DFT results

1. Zr6RhBi (space group Pm-3, No. 200): r²SCAN N(EF) 1.09 per eV per atom
2. SrPd8Cu4 (space group I4/mmm, No. 139): r²SCAN N(EF) 0.57 per eV per atom